DFT results

## Ba$_2$AsF [P2$_1$/c]
evGW0 from r2SCAN results
least direct gap by evGW0: 2.63 eV

## AgZnBeAlSe$_4$ [I-4]
evGW0 from r2SCAN results
least direct gap by evGW0: 3.17 eV